| Crystal | Symmetry | System | Functional | Result |
|---|---|---|---|---|
| Ba₂CaAl₂As₄ | C2/m | - | r²SCAN | lowest optical phonon at the zone centre (negative if imaginary) 53.25 cm⁻¹; mean lattice thermal conductivity at 300 K 2.644 W/(m K); mean lattice thermal conductivity at 300 K with a single isotope of each element 2.655 W/(m K) |
| BiVO2(SeO3)2 | P21/c | - | vdW-DF2 | energy of formation -1.49 eV per atom |
| Co2HfSi2 | I4/mmm | In substituting for Hf, 1 in 5 | r2SCAN+SOC | density of states within about 0.4 eV of the Fermi level 0.494 states/eV per atom |
| Sr₂CoZnN | P4/mmm | - | r²SCAN | Curie Weiss temperature -772 K; magnon bandwidth 556 meV |